{"formula": "PdBa4I4", "sg": "C2/m, monoclinic", "xc": "r2SCAN+rVV10", "C46 [GPa]": 0.5}
{"formula": "C14H24Sn2", "sg": "C2/m, monoclinic", "xc": "HSE06+BSE", "lowest direct exciton binding energy [eV]": 2.402, "energy of the lowest optically active exciton [eV]": 4.884, "refractive index at 589 nm including excitonic effects": 1.749}
{"formula": "Sr2Au4Zn3Sn", "sg": "P-4m2", "xc": "DFT-r2SCAN", "ρ [g/cm³]": 9.60}
{"formula": "SnAl2Au2", "sg": "P63/mmc, hexagonal", "xc": "DFT-r2SCAN", "C11 [GPa]": 141, "C12 [GPa]": 103, "C13 [GPa]": 63.8, "C33 [GPa]": 192, "C44 [GPa]": 52.7}